Compound & Symmetry & Theory & Cell volume V (hexagonal axes) [Å³] & Number of formula units Z \\
\hline
tin sesquiselenide (Sn2Se3) & #166 & DFT-LDA & 364.5 & 3 \\